Calculated properties

Crystal  Space group  Functional  Absorption cross section per unit volume of a small sphere in water from 400 to 700 nm [μm²/μm³]  Absorption cross section per unit volume of a small sphere in water from 700 to 1350 nm [μm²/μm³]
AuPd4  No. 71  r²SCAN  18  3.3